First-principles data

r²SCAN gives Mo2Pd3Pt2 (space group #12) a number of 4d electrons per molybdenum atom in filled states of 5.1, an occupied Mo 4d band center relative to the Fermi level of -2.77 eV, a number of 4d electrons per palladium atom in filled states of 9.2, an occupied Pd 4d band center relative to the Fermi level of -3.32 eV, a number of 5d electrons per platinum atom in filled states of 8.9 and an occupied Pt 5d band center relative to the Fermi level of -3.77 eV.
r²SCAN gives Sr2CuTaO6 (space group #225) an EFG tensor eigenvalue Vzz for Sr of 0.00 ×10²¹ V/m², an EFG tensor eigenvalue Vzz for Cu of 0.026 ×10²¹ V/m², an EFG asymmetry parameter η at the Cu site of 0.00, a magnitude of the Cu quadrupole coupling constant of 0.136 MHz, a highest pure quadrupole resonance frequency of copper of 0.068 MHz and an EFG tensor eigenvalue Vzz for Ta of -0.26 ×10²¹ V/m².
HSE06 gives TiCoCu (space group #63) a lowest zone-centre optic mode frequency (negative when imaginary) of 81.78 cm-1.
LDA predicts that LuScTe2BrCl (space group #25) (-1.5% biaxial strain in the (001) plane) (remark: doubtful: the gap is so narrow that the bands may be crossed or inverted) has a computed smallest direct gap of 0.455 eV.